Simulation summary

r2SCAN meta-GGA predicts that Ca2CuSi2 (calcium copper silicide) [C2/m] has an energy above the convex hull of 10 meV per atom, a cohesive energy of 3.98 eV per atom, a D(E_F) of 0.31 per eV per atom, a bare electronic specific heat coefficient γ of 3.60 mJ/(mol K²) and a ρ_calc of 3.25 g/cc.